First-principles data

r2SCAN+rVV10 with HSE06 band edges run on monolayer MoTe2 on Mo(100) (remark: the sheet didn't stay whole; this method failed a lab check: a barrier's change between two contacts, against spectra) finished: electron Schottky barrier = 0.92 eV, hole Schottky barrier = 0.456 eV
r2SCAN with HSE06 band edges run on YRh5 on GaN(10-10) (remark: this method failed its lab check) finished: electron Schottky barrier = 1.15 eV, hole Schottky barrier = 2.01 eV
r2SCAN+rVV10 with HSE06 band edges run on Re(0001) on Sr-ended SrZrO3(101) (orthorhombic perovskite structure) finished: electron Schottky barrier = 1.89 eV
r2SCAN with hybrid band edges run on a-Al0.9Ba0.1O1.45 gate dielectric on monolayer MoSe2 (remark: a learned potential made the glass; this method failed its lab check) finished: conduction-band offset ΔE_c (Al0.9Ba0.1O1.45 relative to MoSe2) = 2.26 eV, valence-band offset ΔE_v (hole barrier) = 3.121 eV
r2SCAN with HSE06 band edges run on AlN(000-1) covered by Rh3Te2 (remark: this method failed its lab check) finished: electron Schottky barrier = 3.58 eV, hole Schottky barrier = 2.03 eV
r2SCAN with HSE06 band edges run on CdZnTe2(110) covered by TiCu (remark: this method failed its lab check) finished: electron Schottky barrier = 0.50 eV, hole Schottky barrier = 0.97 eV
r2SCAN with hybrid band edges run on a-Zr0.7Al0.3O1.85 gate dielectric on monolayer WS2 (remark: a learned potential made the glass; this method failed its lab check) finished: conduction-band offset ΔE_c (Zr0.7Al0.3O1.85 relative to WS2) = 1.855 eV, valence-band offset ΔE_v (hole barrier) = 2.085 eV
r2SCAN+rVV10 with HSE06 band edges run on Fm-3m Co2MnAl(110) on F-43m LiAlSi(110) (remark: this method failed a lab check: a barrier's change between two metals on one substrate) finished: electron Schottky barrier = 0.18 eV, hole Schottky barrier = 0.28 eV
r2SCAN with HSE06 band edges run on TaSi2 on Si(001), with segregated Pt (remark: this method failed its lab check) finished: electron Schottky barrier = 0.60 eV, hole Schottky barrier = 0.52 eV
r2SCAN with HSE06 band edges run on InAlP2(001) covered by Sb (remark: this method failed a lab check: a barrier's change between two contacts on one III–V crystal; this method failed a lab check: a barrier's change between two nitrides or other such compounds on Si or Ge) finished: electron Schottky barrier = 1.13 eV, hole Schottky barrier = 1.10 eV
r2SCAN+rVV10 with HSE06 band edges run on P63/mmc Ru(10-11)/P42/nmc HfO2(001) interface, fit 2 (remark: this method failed a lab check: a barrier's change between two metals on one substrate) finished: electron Schottky barrier = 2.10 eV, hole Schottky barrier = 4.21 eV
r2SCAN+rVV10 with HSE06 band edges run on P-3m1 Ta2C(01-11)/C2/c Nb2O5(100) interface (remark: this method failed a lab check: a barrier's change between two metals on one substrate) finished: electron Schottky barrier = 0.767 eV, hole Schottky barrier = 3.34 eV
r2SCAN+rVV10 with HSE06 band edges run on P21/m Pt6Si5(001)/I41/amd LuVO4(100) interface (remark: this method failed a lab check: a barrier's change between two metals on one substrate) finished: electron Schottky barrier = 0.40 eV, hole Schottky barrier = 4.02 eV
r2SCAN+rVV10 with HSE06 band edges run on P41212 Ti5Si4(101)/Fm-3m Li3Sb(110) interface (remark: this method failed a lab check: a barrier's change between two metals on one substrate) finished: electron Schottky barrier = 0.25 eV, hole Schottky barrier = 0.78 eV
r2SCAN+rVV10 with HSE06 band edges run on Al3Sc(111) coating on LaOCl(001) (matlockite type) finished: electron Schottky barrier = 1.62 eV
r2SCAN+rVV10 with HSE06 band edges run on Fm-3m Ag(100)/Immm Rb2PtS2(011) interface (remark: this method failed a lab check: a barrier's change between two metals on one substrate) finished: electron Schottky barrier = 1.10 eV, hole Schottky barrier = 1.31 eV
r2SCAN+rVV10 with HSE06 band edges run on Mo(110) coating on HfO2(210) (polar orthorhombic hafnia structure) finished: electron Schottky barrier = 2.22 eV
r2SCAN with HSE06 band edges run on AlGaAs2(001) covered by HfRh3 (remark: this method failed its lab check) finished: electron Schottky barrier = 0.80 eV, hole Schottky barrier = 0.94 eV
r2SCAN+rVV10 with HSE06 band edges run on Fm-3m Pt(111)/Cmc21 Al4CO4(110) interface (remark: this method failed a lab check: a barrier's change between two metals on one substrate) finished: electron Schottky barrier = 3.35 eV, hole Schottky barrier = 1.85 eV
r2SCAN+rVV10 with HSE06 band edges run on Ag(111) on Y2Si2O7(111) (thortveitite structure) finished: electron Schottky barrier = 2.73 eV
r2SCAN+rVV10 with HSE06 band edges run on Fm-3m TiC(100) on P42/ncm AuI(001) (remark: this method failed a lab check: a barrier's change between two metals on one substrate) finished: electron Schottky barrier = 1.42 eV, hole Schottky barrier = 0.683 eV
r2SCAN with HSE06 band edges run on ScSi on BeTe(110) (remark: this method failed a lab check: a barrier's change between two contacts on one III–V crystal; this method failed a lab check: a barrier's change between two nitrides or other such compounds on Si or Ge) finished: electron Schottky barrier = 1.43 eV, hole Schottky barrier = 0.98 eV
r2SCAN+rVV10 with HSE06 band edges run on monolayer MoTe2 in contact with TiS2 (remark: this method failed a lab check: a barrier's change between two contacts, against spectra) finished: electron Schottky barrier = 1.38 eV, hole Schottky barrier = 0.000582 eV
r2SCAN+rVV10 with HSE06 band edges run on Fm-3m TaN(100)/C2/m HgCdO2(010) interface (remark: this method failed a lab check: a barrier's change between two metals on one substrate) finished: electron Schottky barrier = -0.07 eV, hole Schottky barrier = 1.92 eV
r2SCAN with HSE06 band edges run on YIr2 on AlN(0001) (remark: this method failed its lab check) finished: electron Schottky barrier = 2.99 eV, hole Schottky barrier = 2.62 eV
r2SCAN+rVV10 with HSE06 band edges run on P4/mmm TiAl(101)/Pbca HfO2(011) interface (remark: this method failed a lab check: a barrier's change between two metals on one substrate) finished: electron Schottky barrier = 1.30 eV, hole Schottky barrier = 4.71 eV
r2SCAN with HSE06 band edges run on Li on CdSe(0001) (remark: this method failed a lab check: a barrier's change between two contacts on one III–V crystal; this method failed a lab check: a barrier's change between two nitrides or other such compounds on Si or Ge) finished: electron Schottky barrier = -1.22 eV, hole Schottky barrier = 2.64 eV
r2SCAN with HSE06 band edges run on InAlAs2(110) covered by V2Ga5 (remark: this method failed its lab check) finished: electron Schottky barrier = 0.32 eV, hole Schottky barrier = 1.04 eV
r2SCAN+rVV10 with HSE06 band edges run on I4/m Ti5Te4(100)/Pmc21 AlInN2(010) [wurtzite (10-10)] interface (remark: this method failed a lab check: a barrier's change between two metals on one substrate) finished: electron Schottky barrier = 0.45 eV, hole Schottky barrier = 2.06 eV
r2SCAN with HSE06 band edges run on c-BN(110) covered by Ti3Au (remark: this method failed its lab check) finished: electron Schottky barrier = 2.92 eV, hole Schottky barrier = 2.86 eV
r2SCAN+rVV10 with HSE06 band edges run on Ni(001) coating on PbO(001) (litharge type) finished: electron Schottky barrier = 0.74 eV [measured: Ni on PbO: Schottky barrier for electrons 0.96 eV (300 K)]
r2SCAN with HSE06 band edges run on Re on SiGe(110) finished: electron Schottky barrier = 0.596 eV, hole Schottky barrier = 0.438 eV